[MACE-MPA-0 (machine-learned potential)] ScMnAu4 (C2/m): conventional cell volume (Z = 2) = 216.8 Å³
[hybrid DFT (HSE06)] Lu2MgS4 (Pnma): unit cell volume (28 atoms) = 660.5 Å³
[PET-MAD-S 1.6 (machine-learned potential)] ZrSi2O6 (C222): cell volume V = 306.3 Å³, number of formula units Z = 2
[DFT (r2SCAN)] TlCuScS3 (P21/m): unit-cell volume = 271.6 Å³, number of atoms in the cell = 12
[optB88-vdW] SiSn (P-4m2): conventional cell volume = 226.9 Å³, number of atoms in the cell = 8
[r2SCAN+rVV10] Ba2PtSn6 (Amm2): unit cell volume = 550.3 Å³, number of formula units Z = 2
[SCAN+rVV10] rhombohedral perovskite lanthanum chromium oxide (remark: not the ground state): unit cell volume (hexagonal axes) = 351.4 Å³, number of atoms in the cell = 30
[DFT (r2SCAN)] MgGa2PbN4 (Pmm2): volume of the conventional unit cell (8 atoms) = 105.6 Å³, volume per atom = 13.20 Å³
[DFT (r2SCAN)] KBiZr2O6 (R3): unit cell volume (hexagonal axes) = 431.0 Å³, number of atoms in the cell = 30
[r2SCAN+rVV10] Zr2SiAsTe2 (P-4m2): unit cell volume = 139.7 Å³, number of formula units Z = 1
[r2SCAN+rVV10] AgUSe3 (R-3): unit cell volume (hexagonal axes) = 792.3 Å³, number of formula units Z = 6
[DFT-PBE] KYTi2O6 (P4/mmm): unit-cell volume (Z = 1) = 118.1 Å³, volume per atom = 11.81 Å³
[r2SCAN+rVV10] Hf8CoRhZn2 (I4/mmm): unit cell volume = 448.7 Å³, number of formula units Z = 2
[DFT (r2SCAN)] CdZnO2 (Pmn21): volume of the unit cell = 109.8 Å³, number of formula units Z = 2
[DFT (r2SCAN)] Mg6Ti8N7 (P-31m): unit-cell volume (63 atoms) = 832.2 Å³
[PET-OMAD-S (machine-learned potential)] LiBiS2 (R-3m): volume of the unit cell (hexagonal axes) = 328.9 Å³, number of atoms in the cell = 12
[DFT-PBEsol] Y3PSb2 (I4/mmm): unit-cell volume (Z = 2) = 316.8 Å³, volume per atom = 26.40 Å³
[PBE+rVV10L] Ti2RuAl (P3m1): conventional cell volume = 63.11 Å³, number of formula units Z = 1, volume per atom = 15.78 Å³
[DFT (r2SCAN)] SrMgNBr (R-3m): volume of the conventional unit cell (hexagonal axes) = 469.3 Å³, number of formula units Z = 6
[DFT (r2SCAN)] cuprous sulfide (P43212): volume of the conventional unit cell = 174.7 Å³, number of formula units Z = 4, volume per atom = 14.56 Å³
[DFT-PBEsol] Ag3Bi2 (P-3m1): cell volume V = 120.9 Å³, number of atoms in the cell = 5
[DFT (r2SCAN)] Ga2YN3 (Immm): unit-cell volume = 135.6 Å³, number of atoms in the cell = 12
[DFT (r2SCAN)] Li3NbSiN4 (I-4): volume of the unit cell (Z = 2) = 203.9 Å³, volume per atom = 11.33 Å³
[DFT-PBE] GeBi2Se2Te2 (Imm2): unit cell volume (14 atoms) = 459.0 Å³, volume per atom = 32.78 Å³